DFT results

GFN1-xTB (tight binding) run on PbSi9 [#82] finished: unit cell volume (Z = 2) = 469.9 Å³
DFT (r2SCAN) run on CaCu4Zn2 [#139] finished: unit cell volume (Z = 2) = 204.2 Å³, volume per atom = 14.59 Å³
r2SCAN+rVV10 run on Lu2MgSe4 [#119] finished: unit cell volume = 340.5 Å³, number of atoms in the cell = 14, volume per atom = 24.32 Å³
hybrid DFT (HSE06) run on FePd3Ni4 [#139] finished: unit cell volume (Z = 2) = 211.1 Å³, volume per atom = 13.19 Å³
DFT (r2SCAN) run on Ba2ErRuO6 [#225] finished: unit cell volume = 574.4 Å³, number of formula units Z = 4, volume per atom = 14.36 Å³
HSEsol run on Pd3Ni3Ag2AuSn6 [#146] finished: unit cell volume (hexagonal axes) = 784.4 Å³, number of atoms in the cell = 45
PET-OMAD-S (machine-learned potential) run on Hf2CN [R-3m] finished: unit cell volume (hexagonal axes, Z = 3) = 141.8 Å³
hybrid DFT (HSE06) run on wolframite-type ScTaO4 finished: unit cell volume (Z = 2) = 139.4 Å³
DFT (r2SCAN) run on Au3GeS4 [Pmn21] finished: unit cell volume (Z = 2) = 345.0 Å³
hybrid DFT (HSE06) run on In3AlSb2As2 [#25] finished: unit cell volume (8 atoms) = 241.0 Å³
PET-OMat-S (machine-learned potential) run on Pb4SnS3Te2 [Imm2] finished: unit cell volume (20 atoms) = 604.2 Å³
r2SCAN+rVV10 run on La2CoSb3 [#129] finished: unit cell volume (72 atoms) = 1988 Å³
DFT (r2SCAN) run on La4NiGa [#15] finished: unit cell volume = 704.9 Å³, number of atoms in the cell = 24, volume per atom = 29.37 Å³
SevenNet-l3i5 (machine-learned potential) run on In2F3 [C2/m] finished: unit cell volume = 392.5 Å³, number of atoms in the cell = 20
DFT (PBE) run on In2PN [P-4m2] finished: unit cell volume = 83.35 Å³, number of formula units Z = 1, volume per atom = 20.84 Å³
r2SCAN+rVV10 run on Bi3AsTe3S3 [#160] finished: unit cell volume (hexagonal axes, Z = 3) = 863.7 Å³, volume per atom = 28.79 Å³
HISS run on Cd5S4Te [#119] finished: unit cell volume (20 atoms) = 536.0 Å³
hybrid DFT (HSE06) run on LaLuO3 [R3c] finished: unit cell volume (hexagonal axes, Z = 6) = 453.0 Å³, volume per atom = 15.10 Å³
DFT (PBEsol) run on cubic SrRuO3 [Pm-3m] finished: unit cell volume (5 atoms) = 59.83 Å³, volume per atom = 11.97 Å³
HSEsol run on RbAuSe2 [#127] finished: unit cell volume (8 atoms) = 232.7 Å³
PET-OMAD-S (machine-learned potential) run on CoAl [P213] finished: unit cell volume (Z = 4) = 93.70 Å³
PET-OMat-S (machine-learned potential) run on InAl2N3 [#156] finished: unit cell volume (6 atoms) = 74.09 Å³
DFT (PBE) run on AuI [#186] finished: unit cell volume = 141.4 Å³, number of atoms in the cell = 4
r2SCAN+rVV10 run on NaAlGeSe4 [#23] finished: unit cell volume (Z = 2) = 368.6 Å³
BEEF-vdW run on Hf2GeN4 [#122] finished: unit cell volume (28 atoms) = 363.0 Å³
DFT (PBEsol) run on Hf2ZrS6 [#8] finished: unit cell volume (Z = 2) = 392.9 Å³
r2SCAN+rVV10 run on C4N5Se3 [#2] finished: unit cell volume (Z = 2) = 344.7 Å³, volume per atom = 14.36 Å³
MACE-MPA-0 (machine-learned potential) run on AlTaO4 [#13] finished: unit cell volume = 124.2 Å³, number of formula units Z = 2
DFT (LDA) run on Hf2Sn [#139] finished: unit cell volume = 123.2 Å³, number of formula units Z = 2, volume per atom = 20.54 Å³
DFT (r2SCAN) run on HoCuAl [#189] finished: unit cell volume = 167.2 Å³, number of atoms in the cell = 9
rev-vdW-DF2 run on AlIn2N3 [#63] finished: unit cell volume = 322.1 Å³, number of formula units Z = 4
rVV10 run on cubic CeO2 finished: unit cell volume (12 atoms) = 166.8 Å³